| formula | symmetry | theory | result |
|---|---|---|---|
| C15 HfW2 | - | DFT-PBEsol | unit cell volume 429.4 Å³; number of formula units Z 8 |
| LuHfTaNbC4 | P2/m | DFT-r2SCAN | conventional cell volume (Z = 1) 96.88 Å³ |
| Bi | Im-3m | DFT-PBEsol | cell volume (2 atoms) 59.79 Å³ |
| Mn24Al5 | I-43m | DFT-r2SCAN | cell volume V 784.7 Å³; number of formula units Z 2 |
| Cd2WVN4 | No. 187 | AM05 | volume of the unit cell 87.38 Å³; number of formula units Z 1 |
| iron diboride | No. 191 | DFT-PBEsol | cell volume (Z = 1) 21.16 Å³; volume per atom 7.053 Å³ |
| LaGd3O6 | No. 6 | DFT-PBE | unit cell volume 150.1 Å³; number of atoms in the cell 10; volume per atom 15.01 Å³ |
| sulphur | No. 20 | rev-vdW-DF2 | unit cell volume (8 atoms) 192.7 Å³ |